{"compound": "Gd3AlC", "space_group": "Pm-3m, No. 221", "method": "PBEsol+U", "calculated band gap [eV]": 0.00}
{"compound": "Ir4Rh2NiAl7", "space_group": "C2/m, No. 12", "method": "r2SCAN", "mean distance from the Ir site to its first shell of neighbours [Å]": 2.691}
{"compound": "K2Sn2O3", "space_group": "I2_13, No. 199", "method": "r2SCAN", "powder d [pm/V]": 1.28, "largest d with pump and harmonic polarised alike [pm/V]": 1.74, "refractive index": 2.141, "Miller ratio [pm/V]": 0.028}
{"compound": "NiIr2Ge3", "space_group": "R-3c, No. 167", "method": "r2SCAN", "states at Fermi level with spin-orbit coupling [per eV per atom]": 0.40}
{"compound": "monolayer PtTeS stacked on monolayer CdPSe3", "method": "r2SCAN+rVV10 with HSE06 band edges", "remark": "this method failed a lab check: barrier for holes", "hole barrier from the lower sheet into the upper [eV]": 0.124}
{"compound": "Ir2GaB", "space_group": "Cmcm", "method": "PET-OMat-S (machine-learned potential)", "volume [Å³ per atom]": 12.7}
{"compound": "Rb5Li6B11O22", "space_group": "C2, No. 5", "method": "r2SCAN", "bulk over shear modulus": 2.07, "longitudinal sound speed [km/s]": 5.33, "transverse sound speed [km/s]": 2.89, "mean sound speed [km/s]": 3.22, "Debye temperature [K]": 415, "minimum lattice thermal conductivity [W/(m K)]": 1.2}
{"compound": "BaYSn", "space_group": "P4/nmm, No. 129", "method": "r2SCAN", "electrons per atom (filled shells, Sn 5p)": 3.8, "band centre from the Fermi level (filled shells, Sn 5p) [eV]": -1.63}
{"compound": "Sc2Si3", "space_group": "Fdd2, No. 43", "method": "r2SCAN", "spin polarisation of the current, negative for the minority spin [%]": 0.00, "lowest plasma frequency of any direction [eV]": 2.45, "highest plasma frequency of any direction [eV]": 3.23, "resistivity times mean free path [10⁻¹⁶ Ω m²]": 25.3, "resistivity times mean free path, along the best axis [10⁻¹⁶ Ω m²]": 21.8, "resistivity times mean free path, along the worst axis [10⁻¹⁶ Ω m²]": 35.5}
{"compound": "Na4CuMo3O12", "space_group": "P-1, No. 2", "method": "r2SCAN+U", "Curie Weiss temperature [K]": -24}
{"compound": "La2Pt2SbP(11-20) surface", "space_group": "P3m1, No. 156", "system": "8.8 Å thick film", "method": "SOGGA", "remark": "doubtful: it includes the strain energy of another functional's geometry", "surface energy [J/m²]": 1.18}
{"compound": "Sc3Si5", "space_group": "Fdd2, No. 43", "method": "r2SCAN", "nearest neighbours (Si–Si) [Å]": 2.38, "nearest neighbours (Sc–Si) [Å]": 2.73}
{"compound": "Sr2Au15Sn2", "space_group": "R-3m, No. 166", "system": "119Sn nuclear gamma resonance (NGR) spectrum", "method": "r2SCAN", "isomer shift against CaSnO3 or SnO2 (Sn) [mm/s]": 2.43, "quadrupole splitting (Sn) [mm/s]": 1.52, "field gradient Vzz (Sn) [×10²¹ V/m²]": -18.4, "field gradient's asymmetry (Sn)": 0.00}
{"compound": "YScSi4CN6", "space_group": "P6_3mc, No. 186", "method": "r2SCAN", "mean electronic permittivity": 5.63}
{"compound": "Cu2Ga2Te3S", "space_group": "C2, No. 5", "method": "HSE06 + spin-orbit coupling", "undoped Seebeck coefficient (best conducting, 900 K) [μV/K]": -434, "undoped Seebeck coefficient (second, 900 K) [μV/K]": -362, "undoped Seebeck coefficient (third, 900 K) [μV/K]": -209}
{"compound": "Sc2CF2", "space_group": "P-3m1", "system": "F on C's site", "method": "r2SCAN+rVV10 with HSE06 band edges", "remark": "further charges may be stable", "transition level above valence band (+3/+2) [eV]": 1.47, "transition level below conduction band (+3/+2) [eV]": 0.38, "transition level above valence band (+2/+1) [eV]": 1.70, "transition level below conduction band (+2/+1) [eV]": 0.15}